Calculations on HfTi₃N₂ (Amm2, orthorhombic) with PBE yield a volume of the conventional unit cell of 158.5 Å³ and a number of formula units Z of 2.

Calculations on Hf₃CoAu₅ (R3̄, rhombohedral) with PBE yield a unit cell volume (hexagonal axes, 54 atoms) of 983.9 Å³.

Calculations on Al₂GeSiO₇ (Cm, monoclinic) with r²SCAN yield a unit-cell volume (Z = 2) of 229.4 Å³.

Calculations on ZrSeS (P2₁/m, monoclinic) with r2SCAN+rVV10 yield a unit cell volume of 146.6 Å³ and a number of formula units Z of 2.

With PET-MAD-S 1.6 (machine-learned potential), we obtain for selenium trioxide (R3̄c, rhombohedral) a unit cell volume (hexagonal axes, Z = 6) of 226.6 Å³.

With PBEsol, we obtain for LuAl2GaN4 (Pmm2) a unit cell volume (8 atoms) of 96.20 Å³ and a volume per atom of 12.03 Å³.

Calculations on Li₄(BH₄)(NH₂)₃ (I2₁3, cubic) with HSE06 yield a conventional cell volume of 1175 Å³ and a number of atoms in the cell of 144.

With r²SCAN, we obtain for CsLaSn (Pnma, orthorhombic) a volume of the conventional unit cell of 510.8 Å³ and a number of formula units Z of 4.